Simulation summary

| Crystal | Symmetry | Method | Remark | Result |
|---|---|---|---|---|
| spinel CoRh2S4 | - | r2SCAN shifted to the HSE06 gap | - | refractive index at long wavelengths 3.95; electronic permittivity 15.6; refractive index at 589 nm 3.11; onset of direct absorption at 1 per μm 1.57 eV; computed onset above band gap 0.13 eV; onset of direct absorption at 10 per μm 1.66 eV |
| gadolinium disilicate (Gd2Si2O7) | #14 | r2SCAN meta-GGA | without LO-TO splitting | highest zone-center phonon frequency 1030 cm-1 |
| Rb5Br4F | #79 | r2SCAN+rVV10 | - | hole mass (in the ab plane) 2.9 m_e; hole mass (along c) 7.5 m_e |
| Sc4Y3N7 | Immm | DFT (PBEsol) | - | formation energy -1.92 eV/atom |